First-principles data

We ran DFT-LDA on MgZn₃TeS₂Se (space group Amm2, no. 38) and found that its cell volume is 358.9 Å³ and its number of atoms in the cell is 16. When AuFeClBr₃ (space group P1, no. 1) is calculated with rev-vdW-DF2, the cell volume is 176.1 Å³ and the number of atoms in the cell is 6. When Cu₂Ga₂SeTe₃ (space group C2, no. 5) is calculated with r2SCAN meta-GGA, the cell volume is 414.1 Å³ and the number of atoms in the cell is 16. When InBiS₂ (space group C2/c, no. 15) is calculated with GGA-PBEsol, the cell volume is 395.3 Å³ and the number of formula units Z is 4.